Compound, Space group, Case, Method, Remark, Result
V2O5, Cc, "F on O's site, site 4a at 0.39 0.24 0.61", r2SCAN with HSE06 band edges, further charges may be stable, emission linewidth at room temperature for hole capture by the 0 charge state 0.63 eV
Nd(SO4)(OH), P21/c, H vacancy, r2SCAN with HSE06 band edges, -, 300 K emission peak width (FWHM) for capture of a CBM electron by the 0 charge state 0.79 eV
triclinic Ge8 S1 Se7, P-1, "F_{Se} center, site 2i at 0.03 0.52 0.15", r2SCAN+rVV10 with HSE06 band edges, -, 300 K emission peak width (FWHM) for capture of a CBM electron by the 0 charge state 0.23 eV
monoclinic K3 O3 S1 V1, P2_1/m, Vac_{S} center, r2SCAN with HSE06 band edges, further charges may be stable, emission linewidth at room temperature for hole capture by the 0 charge state 0.51 eV